Computed values

- manganese iron tantalum oxide Mn2FeTa6O18 [#12]: r2SCAN+U cell volume (108 atoms) 1270 Å³
- RhCu2Ag2 intermetallic [#12]: HSE12s unit cell volume 147.0 Å³, number of atoms in the cell 10, volume per atom 14.70 Å³
- monoclinic HfO2 [P21/c]: r²SCAN conventional cell volume 138.4 Å³, number of atoms in the cell 12
- Y5ScPt3Pd3 [Imm2]: PBEsol unit cell volume 482.0 Å³, number of atoms in the cell 24
- copper mercury lead telluride Cu2HgPbTe4 [#121]: BEEF-vdW volume of the unit cell (16 atoms) 531.4 Å³, volume per atom 33.21 Å³
- tantalum molybdenum oxide TaMoO4 [#14]: LDA unit cell volume (12 atoms) 123.0 Å³
- BaGa intermetallic [#63]: r²SCAN cell volume (8 atoms) 281.2 Å³
- titanium vanadium oxide TiVO4 [#31]: PBE unit cell volume (12 atoms) 124.5 Å³
- BaZn2Ni intermetallic [#166]: r²SCAN unit cell volume (hexagonal axes, 12 atoms) 269.6 Å³, volume per atom 22.46 Å³
- C16H18Br2N2NiO2S4 [#2]: r2SCAN+rVV10 cell volume V 531.0 Å³, number of formula units Z 1
- hafnium titanium aluminum carbide HfTi3Al2C2 [#156]: MACE-MPA-0 (machine-learned potential) cell volume V 116.8 Å³, number of atoms in the cell 8
- Lu6AlGaN2 [Fm-3m]: r²SCAN unit cell volume (40 atoms) 775.4 Å³
- Zr2In intermetallic [#63]: r²SCAN unit cell volume 268.5 Å³, number of atoms in the cell 12
- Pu2ZnBi4 intermetallic [#115]: r²SCAN unit-cell volume 204.3 Å³, number of formula units Z 1, volume per atom 29.18 Å³
- lithium magnesium niobium oxide Li3MgNbO5 [#2]: r2SCAN+U cell volume 187.0 Å³, number of formula units Z 2, volume per atom 9.350 Å³
- lithium technetium oxide Li2TcO3 [#12]: r²SCAN unit-cell volume 207.4 Å³, number of formula units Z 4
- ZnCd2Se2S [#36]: r2SCAN+rVV10 unit-cell volume (Z = 4) 601.0 Å³, volume per atom 25.04 Å³
- ZnN2H4Se [P21]: LDA unit-cell volume (Z = 2) 165.2 Å³
- barium strontium oxide BaSrO2 [#166]: HSEsol cell volume V (hexagonal axes, 12 atoms) 222.0 Å³
- indium aluminum nitride InAl2N3 [#164]: PBEsol conventional cell volume 58.18 Å³, number of formula units Z 1
- PdNi3 intermetallic [#123]: PBEsol conventional cell volume (Z = 1) 46.11 Å³
- Sn6PbGeS8 [#146]: optB88-vdW cell volume (hexagonal axes) 1267 Å³, number of atoms in the cell 48, volume per atom 26.39 Å³
- BaCu2O3 [Cmmm]: r²SCAN unit cell volume 179.3 Å³, number of atoms in the cell 12
- scandium molybdenum oxide Sc3MoO6 [#206]: r2SCAN+U volume of the conventional unit cell 960.8 Å³, number of formula units Z 8
- WMo2Cr intermetallic [#99]: PBEsol unit cell volume 57.75 Å³, number of atoms in the cell 4
- AgGaBr2I2 [P1]: r²SCAN volume of the unit cell 226.5 Å³, number of formula units Z 1, volume per atom 37.75 Å³
- Ag6Cu2Zn intermetallic [#69]: PET-OMat-S (machine-learned potential) unit cell volume 579.3 Å³, number of atoms in the cell 36
- InFeIr2 intermetallic [#221]: PBEsol unit-cell volume 238.6 Å³, number of formula units Z 4
- CsRbLa2Th2Ti2O12 [P-4]: r²SCAN volume of the conventional unit cell 297.4 Å³, number of formula units Z 1
- CaLa2Zn3 intermetallic [#123]: PET-OMat-S (machine-learned potential) cell volume (Z = 1) 157.7 Å³
- palladium selenide Pd15Se2 [#115]: r²SCAN unit cell volume 277.4 Å³, number of formula units Z 1
- MgSiO3 [#12]: PBE cell volume 208.0 Å³, number of atoms in the cell 20